Simulation summary

Calculations on Sr2AgAuAs2 (space group P-6m2) with r²SCAN+rVV10 yield a minimum Ag–As interatomic distance of 2.59 Å, a minimum Au–As interatomic distance of 2.59 Å and a minimum Sr–Au interatomic distance of 3.33 Å.

With r2SCAN, we obtain for Sr₆ScGa(BO₃)₆ (space group #148) a minimum B–O interatomic distance of 1.36 Å, a minimum Ga–O interatomic distance of 1.98 Å, a minimum Sc–O interatomic distance of 2.13 Å and a minimum Sr–O interatomic distance of 2.53 Å.

Calculations on SrNiTi(PO4)3 (space group R3) with r²SCAN+U yield a minimum P–O interatomic distance of 1.50 Å, a minimum Ti–O interatomic distance of 1.89 Å, a minimum Ni–O interatomic distance of 1.90 Å and a minimum Sr–O interatomic distance of 2.48 Å.

With r2SCAN, we obtain for Ba₃Si₆O₁₂N₂ (space group #147) a minimum Si–O interatomic distance of 1.59 Å, a minimum Si–N interatomic distance of 1.73 Å and a minimum Ba–O interatomic distance of 2.75 Å.

Calculations on C10H12Cl2N4O2Zn (space group P-1) with r²SCAN+rVV10 yield a minimum N–H interatomic distance of 1.01 Å, a minimum C–H interatomic distance of 1.08 Å, a minimum C–O interatomic distance of 1.23 Å, a minimum C–N interatomic distance of 1.28 Å, a C–C nearest-neighbor distance of 1.39 Å and a minimum Zn–N interatomic distance of 1.98 Å.

Calculations on NpSi (space group #62) with r2SCAN yield a Si–Si nearest-neighbor distance of 2.44 Å and a minimum Np–Si interatomic distance of 3.03 Å.

Calculations on NiPd₆Al (space group #65) with r2SCAN yield a minimum Pd–Al interatomic distance of 2.51 Å and a minimum Ni–Pd interatomic distance of 2.57 Å.

Calculations on Ni₅AuTe₈ (space group #216) with r2SCAN yield a minimum Ni–Te interatomic distance of 2.51 Å and a minimum Au–Te interatomic distance of 2.64 Å.

Calculations on RhIr₃ (space group #65) with r2SCAN yield an Ir–Ir nearest-neighbor distance of 2.71 Å and a minimum Rh–Ir interatomic distance of 2.71 Å.

Calculations on Hf2Pd4Au3 (space group C2/m) with r2SCAN yield a minimum Pd–Au interatomic distance of 2.81 Å, a minimum Hf–Pd interatomic distance of 2.82 Å and an Au–Au nearest-neighbor distance of 2.84 Å.

Calculations on kappa-alumina with r2SCAN yield a minimum Al–O interatomic distance of 1.74 Å.

Calculations on Bi₃ScO₇ (space group #20) with r2SCAN yield a minimum Sc–O interatomic distance of 2.10 Å and a minimum Bi–O interatomic distance of 2.15 Å.

With r2SCAN, we obtain for BaMg3Cu (space group Pm-3m) a minimum Mg–Cu interatomic distance of 2.56 Å and a minimum Ba–Mg interatomic distance of 3.63 Å.

With r2SCAN, we obtain for HfCu₆Si₂ (space group #123) a Si–Si nearest-neighbor distance of 2.29 Å, a minimum Cu–Si interatomic distance of 2.31 Å, a Cu–Cu nearest-neighbor distance of 2.54 Å and a minimum Hf–Si interatomic distance of 2.85 Å.

With r2SCAN, we obtain for MoCo₂Rh (space group #38) a minimum Mo–Co interatomic distance of 2.53 Å and a minimum Co–Rh interatomic distance of 2.57 Å.

Calculations on CoRh2Pd (space group R3m) with r2SCAN yield a minimum Co–Rh interatomic distance of 2.54 Å and a Pd–Pd nearest-neighbor distance of 2.68 Å.

With r2SCAN, we obtain for TaPtB (space group #63) a B–B nearest-neighbor distance of 1.80 Å, a minimum Pt–B interatomic distance of 2.29 Å and a minimum Ta–B interatomic distance of 2.42 Å.

Calculations on Zr₃InCN (space group #164) with r2SCAN yield a minimum Zr–C interatomic distance of 2.25 Å, a minimum Zr–N interatomic distance of 2.28 Å and a minimum Zr–In interatomic distance of 3.13 Å.

Calculations on Sc3Mn8Al (space group P1) with r2SCAN yield a Mn–Mn nearest-neighbor distance of 2.47 Å, a minimum Mn–Al interatomic distance of 2.89 Å and a minimum Sc–Mn interatomic distance of 2.94 Å.

With r²SCAN+U, we obtain for Ho₂CuB₈O₁₆ (space group #55) a minimum B–O interatomic distance of 1.34 Å, a minimum Cu–O interatomic distance of 1.97 Å and a minimum Ho–O interatomic distance of 2.27 Å.

With r2SCAN, we obtain for Ag₆Zn₃Al₂ (space group #166) a minimum Ag–Al interatomic distance of 2.77 Å and a minimum Ag–Zn interatomic distance of 2.77 Å.

With r²SCAN+rVV10, we obtain for FrIn₃Cl₈ (space group #164) a minimum In–Cl interatomic distance of 2.36 Å and a minimum Fr–Cl interatomic distance of 3.57 Å.

Calculations on Sc2CuB6 (space group Pbam) with r2SCAN yield a B–B nearest-neighbor distance of 1.70 Å, a minimum Cu–B interatomic distance of 2.25 Å and a minimum Sc–B interatomic distance of 2.46 Å.

Calculations on V₆Ni₇ (space group #166) with r2SCAN yield a V–V nearest-neighbor distance of 2.22 Å, a Ni–Ni nearest-neighbor distance of 2.31 Å and a minimum V–Ni interatomic distance of 2.53 Å.

With r2SCAN, we obtain for Ni6IrZn3 (space group P21/m) a minimum Ni–Zn interatomic distance of 2.46 Å, a minimum Ni–Ir interatomic distance of 2.49 Å and a Ni–Ni nearest-neighbor distance of 2.50 Å.

Calculations on CsF₂ (space group #139) with r2SCAN yield a F–F nearest-neighbor distance of 1.96 Å and a minimum Cs–F interatomic distance of 2.97 Å.

Calculations on Y₃RhPd₂In₂Sn (space group #38) with r2SCAN yield a minimum Rh–Sn interatomic distance of 2.70 Å, a minimum Rh–In interatomic distance of 2.77 Å, a minimum Pd–Sn interatomic distance of 2.88 Å and a minimum Y–Pd interatomic distance of 3.00 Å.

With r²SCAN+U+rVV10, we obtain for MnF₃·3H₂O (space group #14) a minimum O–H interatomic distance of 0.97 Å, a minimum H–F interatomic distance of 1.61 Å and a minimum Mn–F interatomic distance of 1.82 Å.

With r2SCAN, we obtain for NiCrTiS₄ (space group #74) a minimum Ni–S interatomic distance of 2.21 Å, a minimum Cr–S interatomic distance of 2.40 Å and a minimum Ti–S interatomic distance of 2.43 Å.

Calculations on V₅CoIr₄ (space group #123) with r2SCAN yield a minimum V–Co interatomic distance of 2.50 Å and a minimum V–Ir interatomic distance of 2.60 Å.

With r2SCAN, we obtain for Pt2PdGe (space group C2/m) a minimum Pd–Ge interatomic distance of 2.44 Å and a minimum Pt–Ge interatomic distance of 2.49 Å.

Calculations on CsErP₄O₁₂ (space group #14) with r2SCAN yield a minimum P–O interatomic distance of 1.48 Å, a minimum Er–O interatomic distance of 2.27 Å and a minimum Cs–O interatomic distance of 3.07 Å.